Computed values

## Na3NbO4 (I-43m)
hybrid DFT (HSE06) results
theoretical bandgap: 5.8 eV

## cubic Cr3IrN (Pm-3m)
DFT (r2SCAN) results
mass density: 10.31 g/cm^3
decomposition energy ΔEd (compound minus competing phases): 85 meV atom⁻¹
cohesive energy (E_coh): 4.83 eV atom⁻¹
Fermi-level density of states: 0.59 per eV per atom

## tetragonal Ca5InGe2 (I4/mcm)
DFT (r2SCAN) results
volume: 29 Å3/atom

## rhombohedral Ca3Sn4Te7 (R-3m)
hybrid DFT (HSE06) results
theoretical bandgap: 1.1 eV

## hexagonal ThPtPb (P-62m)
AM05 results
remark: doubtful: it includes the strain energy of another functional's geometry
ΔHf: -0.7 eV atom⁻¹

## rhombohedral La2RuTiO6 (R-3)
DFT-PBE results
ΔHf: -2.8 eV atom⁻¹

## tetragonal RaAuH2 (I4/mcm)
PBEsol with the coupling to phonons results
Sommerfeld constant γ: 5.06 mJ/(mol K²)

## trigonal TlScTe2 (P-3m1)
r2SCAN+rVV10 results
mass density: 6.64 g/cm^3
decomposition energy ΔEd (compound minus competing phases): 19 meV atom⁻¹
cohesive energy (E_coh): 3.95 eV atom⁻¹
Fermi-level density of states: 0.06 per eV per atom

## orthorhombic ordered Zr0.5Ti0.5O2 (P21212)
DFT (r2SCAN) results
mass density: 4.94 g/cm^3
decomposition energy ΔEd (compound minus competing phases): 56 meV atom⁻¹
cohesive energy (E_coh): 7.10 eV atom⁻¹
lab value: Zr0.5Ti0.5O2 (orthorhombic, Pbcn): density = 5.15 g/cm³ (theoretical density from unit cell)

## orthorhombic PtBe2 (Fddd)
DFT (r2SCAN) results
mass density: 11.36 g/cm^3
decomposition energy ΔEd (compound minus competing phases): -31 meV atom⁻¹
cohesive energy (E_coh): 5.08 eV atom⁻¹
Fermi-level density of states: 0.14 per eV per atom

## tetragonal RbPbBrCl2 (P4/mbm)
hybrid DFT (HSE06) results
theoretical smallest valence-to-conduction band separation at the same k-point: 2.65 eV

## orthorhombic NaLiZnBr4 (Pna21)
r2SCAN, of the electrons alone, at long wavelengths results
birefringence: 0.020
refractive index: 1.682

## LiPb2NdS4 (Cmmm)
hybrid DFT (HSE06) results
remark: 4f levels left out
theoretical bandgap: 1.3 eV

## theta-Al2O3 (C2/m), (100) surface, 22.7 Å film
HSE06@PBE results
surface electron affinity: 1.8 eV
lab value: Al2O3 (phase not stated): surface electron affinity = 1.35 eV

## Ba2EuTaO6 (R-3)
DFT (r2SCAN) results
mass density: 7.56 g/cm^3
decomposition energy ΔEd (compound minus competing phases): -59 meV atom⁻¹
cohesive energy (E_coh): 6.39 eV atom⁻¹

## PbC6ClF (P1)
DFT (r2SCAN) results
net magnetization: 0.0 μ_B/atom

## rhombohedral GaF3, on the lattice of AlF3
DFT-PBE results
static relative permittivity: 7

## CdI2-type HfSe2, temperature: 300
Boltzmann equation in PET-MAD, on a structure that the potential relaxed and DFT didn't results
MLIP-BTE ⟨κ_lat⟩ at 300 K: 6.11 W/m·K
lattice thermal conductivity (LTC) along the highest-LTC direction, MLFF-based BTE, 300 K: 8.78 W/m·K
smallest eigenvalue of κ_lat (ML potential, phonon BTE, T = 300 K): 0.75 W/m·K
κph anisotropy ratio (max/min, 300 K, MLFF + BTE): 11.66
directionally averaged lattice thermal conductivity κL of the isotopically pure crystal at 300 K from the phonon BTE with an ML potential: 6.16 W/m·K
avg. phonon linewidth/frequency (300 K, BTE, ML potential): 3.3 %

## rhombohedral RbCrO2 (R-3m)
DFT-PBE results
volume: 13 Å3/atom

## Li2CuF4 (P21/c)
DFT (r2SCAN) results
mass density: 3.79 g/cm^3
decomposition energy ΔEd (compound minus competing phases): 36 meV atom⁻¹
cohesive energy (E_coh): 4.07 eV atom⁻¹

## trigonal SiC (P3m1), +1.5% biaxial strain in the (0001) plane
r2SCAN+D4 results
strain energy Es: 8.220 meV atom⁻¹
avg. in-plane stress (+ = tension): 8.295 GPa

## Cs2K5O2I3 (I4/mmm)
r2SCAN, of the electrons alone, at long wavelengths results
birefringence: 0.056
refractive index: 1.721

## CsAgNiF6 (Imma)
r2SCAN+U results
mass density: 4.66 g/cm^3
Fermi-level density of states: 0.152 per eV per atom

## tetragonal NaAg2SbTe4 (P4/mmm)
r2SCAN+rVV10 results
ΔHf: -0.2 eV atom⁻¹